Simulation summary

When SrNiS2 (space group P4/nmm) is calculated with DFT (r2SCAN), the states at the Fermi level per eV per atom of its element (Sr 4d) is 0.013, the states at the Fermi level per eV per atom of its element (Ni 3d) is 0.21 and the states at the Fermi level per eV per atom of its element (S 3p) is 0.081.